| crystal | symmetry | functional | result |
|---|---|---|---|
| Ir3Ni5 | P4/mmm, No. 123 | r2SCAN | states at Fermi level with spin-orbit coupling 1.21 per eV per atom; cohesive energy with spin-orbit coupling 5.19 eV/atom |
| Pd5Pt2Cu | I4/mmm | r2SCAN | states at Fermi level with spin-orbit coupling 1.47 per eV per atom |
| Ir2NiYB2 | Cmmm, No. 65 | r2SCAN | states at Fermi level with spin-orbit coupling 0.31 per eV per atom; cohesive energy with spin-orbit coupling 6.32 eV/atom |
| SnBiSr2O6 | P21/c, No. 14 | r2SCAN | states at Fermi level with spin-orbit coupling 0.19 per eV per atom |
| FeTa3 | P4/mmm, No. 123 | r2SCAN | states at Fermi level with spin-orbit coupling 0.58 per eV per atom; cohesive energy with spin-orbit coupling 6.80 eV/atom |
| BiScYTe | R3m, No. 160 | r2SCAN+rVV10 | states at Fermi level with spin-orbit coupling 0.37 per eV per atom |
| Pt2Mg4GeSi | P-6m2, No. 187 | r2SCAN | states at Fermi level with spin-orbit coupling 0.19 per eV per atom |
| AlPt3Y2Ge4 | P-4m2, No. 115 | r2SCAN | states at Fermi level with spin-orbit coupling 0.21 per eV per atom |
| CeNi5Sn | P63/mmc | r2SCAN | states at Fermi level with spin-orbit coupling 0.74 per eV per atom |
| La6Bi2Sb3Se | C2/m | r2SCAN+rVV10 | states at Fermi level with spin-orbit coupling 0.24 per eV per atom |
| PtPdSr4 | P4/mmm, No. 123 | r2SCAN | states at Fermi level with spin-orbit coupling 0.11 per eV per atom |
| HfZr3As4 | P3m1 | r2SCAN | states at Fermi level with spin-orbit coupling 0.32 per eV per atom |